DFT results

With r2SCAN, we obtain for a Fe1 Nb4 Si1(0 0 1) slab (P4/mcc) (terminated by half a plane of FeSi, with 4 Nb beneath) a magnetization integrated within the sphere around each topmost Fe atom of 2.74 μ_B.